Simulation summary

- Na2Li2HfO4 (C2/m): PET-OMat-S (machine-learned potential) cell volume (Z = 2) 219.8 Å³